Calculated properties

Task: estimate the r²SCAN result for HfPdPtAu [No. 119].
Answer: states at the Fermi level 0.28 per eV per atom

Task: estimate the r²SCAN result for tetragonal chalcocite (copper(I) sulfide).
Answer: highest polar longitudinal frequency 326 cm-1

Task: estimate the r2SCAN+U result for ludwigite-type Cu2GaO2(BO3).
Answer: bulk modulus 163 GPa

Q: What does HSE06 with spin–orbit coupling give for holes in Ca3ZnGe5O14 [P321] (remark: The holes are so heavy that they may hop rather than move in bands, which the calculation assumes)?
A: The Seebeck coefficient at 300 K (doping 1e+18 per cm³) is 777 μV/K, the Seebeck coefficient at 300 K (doping 1e+19 per cm³) is 579 μV/K, the Seebeck coefficient at 300 K (doping 1e+20 per cm³) is 380 μV/K and the Seebeck coefficient at 300 K (doping 1e+21 per cm³) is 175 μV/K.

Q: What does CAM-B3LYP give for La2Zr2S7 [No. 227]?
A: The calculated band gap is 5.05 eV.

Task: estimate the r2SCAN+U result for Cu2BeO3 [P-4m2].
Answer: net magnetic moment 0.00 μB/atom

Task: estimate the r2SCAN+D3(BJ) result for a sheet of VSnS4 [Pmn21] (2 layers).
Answer: cleavage energy 0.37 J/m2

Task: estimate the r2SCAN+rVV10 result for Na3Sr2PaTe6 [C2/m].
Answer: electrons per atom (filled shells, Pa 6d) 2.8, electrons per atom (filled shells, Pa 5f) 1.7, band centre from the valence band top (filled shells, Pa 5f) -0.62 eV, electrons per atom (filled shells, Te 5s) 1.8, band centre from the valence band top (filled shells, Te 5s) -9.65 eV and electrons per atom (filled shells, Te 5p) 4.9